Calculated properties

compound  space group  system  functional  calculated band gap [eV]
K5AuPoO2  P4/mmm, #123  -  hybrid DFT (HSE06)  2.28
SrPtSn2Ge  I4mm, #107  -  DFT (PBEsol)  0.00
K5AlW6O22  C2, #5  -  hybrid DFT (HSE06)  5.17
Mg3CdZn3O7  R3m, #160  -  hybrid DFT (HSE06)  2.09
Mg2PoTe  I-42d, #122  -  HSE06+D3  2.70
C10H18BaN2O18  C2/m, #12  -  hybrid DFT (HSE06)  4.89
W2SiGe  Cmmm, #65  lattice parameters set to Ti2SiGe values  HSE12  0.00
NaTl2NpS4  P2/m, #10  -  hybrid DFT (HSE06)  0.46
Eu2H3Br(11-20) slab  P-3m1, #164  d_slab = 5.9 Å  DFT (r2SCAN)  0.51
MnFe5Al6  Cmmm, #65  -  DFT (r2SCAN)  0.00
Au2ZnSn  Pmmn, #59  -  hybrid DFT (HSE06)  0.00
YIn3GaN5  R3m, #160  -  AM05  0.34